Simulation summary

Task: estimate the r2SCAN meta-GGA result for orthorhombic Ca2MgCu2 (Immm).
Answer: volume of the conventional unit cell 228.9 Å³ and number of formula units Z 2

Q: What does DFT (PBEsol) give for L12 NbZn3?
A: The volume of the conventional unit cell is 58.45 Å³ and the number of atoms in the cell is 4.

Q: What does PET-OMat-S (machine-learned potential) give for monoclinic VHfNbO6 (Cm)?
A: The volume of the conventional unit cell is 231.3 Å³ and the number of formula units Z is 2.

Q: What does r2SCAN meta-GGA give for NaRhO(AsO4) (C2/c)?
A: The volume of the conventional unit cell (32 atoms) is 375.4 Å³.

Task: estimate the r2SCAN meta-GGA result for monoclinic NaCr5Te6Se2 (C2/m).
Answer: volume of the conventional unit cell (28 atoms) 714.3 Å³

Q: What does rev-vdW-DF2 give for monoclinic W2ReS5Se (Cm)?
A: The volume of the conventional unit cell is 327.7 Å³, the number of formula units Z is 2 and the volume per atom is 18.21 Å³.

Task: estimate the PET-OMat-S+D3(BJ) (machine-learned potential) result for body-centered tetragonal zinc monoxide.
Answer: volume of the conventional unit cell (8 atoms) 101.6 Å³

Task: estimate the r²SCAN+rVV10 result for monoclinic CuMoS2 (P2_1/c).
Answer: volume of the conventional unit cell 1041 Å³ and number of formula units Z 16

Task: estimate the DFT (PBEsol) result for Nb2GaB (Cm).
Answer: volume of the conventional unit cell 118.7 Å³, number of formula units Z 2 and volume per atom 14.84 Å³

Q: What does rVV10 give for triclinic C4H12F4O2Te2Sn2 (P-1)?
A: The volume of the conventional unit cell (26 atoms) is 326.3 Å³.

Q: What does DFT-LDA give for trigonal Co2Sn3 (P-3m1)?
A: The volume of the conventional unit cell (5 atoms) is 84.68 Å³.

Q: What does DFT (PBEsol) give for hexagonal dipotassium disulfide (P-6m2)?
A: The volume of the conventional unit cell is 118.1 Å³ and the number of atoms in the cell is 4.

Q: What does DFT (PBEsol) give for tetragonal Mg2Ag2SbAs (P-4m2)?
A: The volume of the conventional unit cell is 127.3 Å³ and the number of formula units Z is 1.

Q: What does DFT (PBEsol) give for B2 GaRu (Pm-3m)?
A: The volume of the conventional unit cell (Z = 1) is 26.83 Å³.

Q: What does r2SCAN meta-GGA give for orthorhombic Mn4Fe2BeSi2 (Amm2)?
A: The volume of the conventional unit cell is 218.3 Å³, the number of formula units Z is 2 and the volume per atom is 12.13 Å³.

Task: estimate the r²SCAN+rVV10 result for monoclinic NiBTe3 (C2/m).
Answer: volume of the conventional unit cell (Z = 4) 451.4 Å³

Q: What does r2SCAN meta-GGA give for triclinic TlPb6S7 (P-1)?
A: The volume of the conventional unit cell is 743.4 Å³ and the number of formula units Z is 2.

Task: estimate the r²SCAN+SOC result for orthorhombic Lu2Ir5B4 (Fmmm).
Answer: volume of the conventional unit cell (44 atoms) 591.8 Å³ and volume per atom 13.45 Å³

Q: What does DFT (PBEsol) give for trigonal TiVMn4 (P-3m1)?
A: The volume of the conventional unit cell (12 atoms) is 141.4 Å³.

Q: What does MS0 give for tetragonal Au2CuP (P4/mmm)?
A: The volume of the conventional unit cell (4 atoms) is 59.93 Å³.

Task: estimate the r²SCAN+rVV10 result for monoclinic Ca2(CN2)I2 (C2/m).
Answer: volume of the conventional unit cell 354.6 Å³ and number of formula units Z 2

Q: What does r²SCAN+D3(BJ) give for orthorhombic La3Zn2Ga (Cmmm)?
A: The volume of the conventional unit cell is 312.7 Å³, the number of formula units Z is 2 and the volume per atom is 26.05 Å³.

Task: estimate the r2SCAN meta-GGA result for monoclinic AgAl4O7 (C2/m).
Answer: volume of the conventional unit cell (48 atoms) 498.7 Å³ and volume per atom 10.39 Å³

Task: estimate the PET-OMAD-S+D3(BJ) (machine-learned potential) result for CdI2-type hafnium(IV) sulfide.
Answer: volume of the conventional unit cell (Z = 1) 60.75 Å³